| Formula | Space group | Theory | Current spin polarization P (majority minus minority) [%] | Lowest intraband plasma frequency over all polarization directions [eV] | Largest principal value of the plasma frequency tensor [eV] | ρ × λ [10⁻¹⁶ Ω m²] | Minimum ρλ over the transport axes [10⁻¹⁶ Ω m²] | Resistivity × electron MFP, worst axis [10⁻¹⁶ Ω m²] |
|---|---|---|---|---|---|---|---|---|
| tetragonal tungsten monoboride | - | r²SCAN | 0.00 | 4.97 | 6.31 | 10.6 | 9.3 | 14.5 |
| BiTe2 | #164 | r²SCAN | 0.00 | 6.95 | 8.16 | 9.9 | 8.5 | 10.8 |
| Fe3Al2Si4 | #63 | r²SCAN | 0.00 | 1.04 | 5.35 | 26.5 | 9.7 | 211.2 |